First-principles data

CoNi2InC [P4/mmm] was studied in r2SCAN + spin-orbit coupling, where its magnetic anisotropy ΔE equals 0.48 meV per magnetic atom, its magnetic anisotropy field H_K equals 12 T, its κ (magnetic hardness) equals 4.51, its theoretical maximum energy product equals 17 kJ/m³ and its spin magnetisation equals 0.29 T. Within r2SCAN + spin-orbit coupling, RaFe2Se4 [I4/m] is found to have a magnetic anisotropy ΔE of -0.15 meV per magnetic atom. Within r2SCAN + spin-orbit coupling, CrMn6SnN2 [P4/mmm] is found to have a magnetic anisotropy ΔE of 0.030 meV per magnetic atom, a magnetic anisotropy field H_K of 1.6 T, a κ (magnetic hardness) of 1.39, a theoretical maximum energy product of 33 kJ/m³ and a spin magnetisation of 0.40 T.